Calculated properties

According to r2SCAN+rVV10, rock-salt thulium monoarsenide (Fm3̄m) has a unit cell volume of 184.5 Å³, a number of formula units Z of 4 and a volume per atom of 23.06 Å³. According to GGA-PBEsol, SrZnF₄ (P4/mmm) has a unit cell volume of 78.07 Å³ and a number of formula units Z of 1. At the r²SCAN level, SrBiCrTcO₆ (R3) shows a unit cell volume (hexagonal axes, 30 atoms) of 364.8 Å³ and a volume per atom of 12.16 Å³. According to revTPSS, rock-salt rubidium iodide (Fm3̄m) has a unit cell volume of 418.2 Å³ and a number of atoms in the cell of 8. According to r2SCAN+rVV10, BaSrCaMoO₆ (F4̄3m) has a unit cell volume (Z = 4) of 570.4 Å³ and a volume per atom of 14.26 Å³. At the r²SCAN level, Li₂Ga₇ (Cm) shows a unit cell volume of 680.0 Å³ and a number of formula units Z of 4. According to MS-B86bl, TaFeIr₂ (I4̄m2) (remark: not the ground state) has a unit cell volume (8 atoms) of 113.9 Å³. According to r2SCAN+U, AgCuFeCrO₄ (Pmc2₁) has a unit cell volume (Z = 4) of 374.1 Å³. At the MACE-MPA-0 (machine-learned potential) level, IrCu2Al4 (Cmmm) shows a unit cell volume (14 atoms) of 204.4 Å³. At the r²SCAN level, Hf₄B₃C (Pm3̄m) shows a unit cell volume of 108.5 Å³ and a number of atoms in the cell of 8. According to GGA-PBEsol, Hg₃Zn₃Se₂S₂Te₂ (Cm) has a unit cell volume of 627.0 Å³ and a number of atoms in the cell of 24. At the r2SCAN+SOC level, BeZnSi₂Bi₄ (I4̄) shows a unit cell volume (Z = 2) of 464.4 Å³.